{"formula": "C₁₀H₁₁NOS", "sg": "P1̄, No. 2", "xc": "r²SCAN+rVV10", "number of 2p electrons per nitrogen atom in filled states": 3.3, "centre of gravity of the occupied N 2p states with respect to the top of the valence band [eV]": -4.72, "number of 3p electrons per sulfur atom in filled states": 3.8, "centre of gravity of the occupied S 3p states with respect to the top of the valence band [eV]": -3.20}
{"formula": "GaScBi₂O₆", "sg": "P2₁/c, No. 14", "xc": "r²SCAN", "number of 4s electrons per gallium atom in filled states": 0.5, "centre of gravity of the occupied Ga 4s states with respect to the top of the valence band [eV]": -6.17, "number of 4p electrons per gallium atom in filled states": 0.7, "centre of gravity of the occupied Ga 4p states with respect to the top of the valence band [eV]": -4.30, "number of 2p electrons per oxygen atom in filled states": 5.0, "centre of gravity of the occupied O 2p states with respect to the top of the valence band [eV]": -2.72}
{"formula": "Sn₂IrY₃", "sg": "Pnma, No. 62", "xc": "r²SCAN", "number of 4d electrons per yttrium atom in filled states": 2.0, "normalized first moment of the occupied Y 4d projected density of states about EF [eV]": -2.09, "number of 5d electrons per iridium atom in filled states": 8.1, "normalized first moment of the occupied Ir 5d projected density of states about EF [eV]": -2.67, "number of 5s electrons per tin atom in filled states": 1.4, "normalized first moment of the occupied Sn 5s projected density of states about EF [eV]": -7.65}
{"formula": "InAuLa", "sg": "Pnma, No. 62", "xc": "r²SCAN", "number of 5d electrons per lanthanum atom in filled states": 2.1, "normalized first moment of the occupied La 5d projected density of states about EF [eV]": -2.26, "number of 4f electrons per lanthanum atom in filled states": 0.2, "normalized first moment of the occupied La 4f projected density of states about EF [eV]": -1.55, "number of 5d electrons per gold atom in filled states": 9.5, "normalized first moment of the occupied Au 5d projected density of states about EF [eV]": -4.77}